compound & space group & method & field gradient Vzz (Zn) [×10²¹ V/m²] & field gradient's asymmetry (Zn) & quadrupole coupling size (Zn) [MHz] & highest NQR line (Zn) [MHz] & field gradient Vzz (S) [×10²¹ V/m²] & field gradient's asymmetry (S) \\
\hline
C₁₅H₁₃N₃O₅SZn & P1̄ & r²SCAN+rVV10 & 4.06 & 0.84 & 12.0 & 3.25 & -3.15 & 0.93 \\